Simulation summary

r2SCAN predicts that orthorhombic TaVPt2 (No. 65) has a maximum spin moment within an atomic sphere of 1.61 μB.

r2SCAN gives La2MnRhSi4 (Amm2) a maximum spin moment within an atomic sphere of 3.40 μB.

r²SCAN+U predicts that monoclinic MgMnGe2O6 (No. 14) has a maximum spin moment within an atomic sphere of 4.18 μB and a ΔE (lowest non-altermagnetic order minus lowest altermagnetic order) of -0.8 meV per magnetic atom.

r2SCAN gives MoMnRh6 (P4/mmm) a maximum spin moment within an atomic sphere of 3.87 μB.

r2SCAN gives Sr2InIrO6 double perovskite a maximum spin moment within an atomic sphere of 0.83 μB and a ΔE (lowest non-altermagnetic order minus lowest altermagnetic order) of -10 meV per magnetic atom.

r2SCAN predicts that tetragonal ScHfFeRu (No. 99) has a maximum spin moment within an atomic sphere of 2.15 μB.

r2SCAN predicts that Y2MgIrO6 (P21/c) has a maximum spin moment within an atomic sphere of 0.46 μB and a ΔE (lowest non-altermagnetic order minus lowest altermagnetic order) of -3.2 meV per magnetic atom.

r2SCAN gives ScMnRu (Imma) a maximum spin moment within an atomic sphere of 3.34 μB, a mean spin-splitting energy over the uppermost 1 eV of the occupied bands of 0.160 eV, an average spin splitting in the lowest 1 eV of unoccupied states of 0.22 eV, a largest transport spin polarization of 27 % and a ΔE (lowest non-altermagnetic order minus lowest altermagnetic order) of 77 meV per magnetic atom.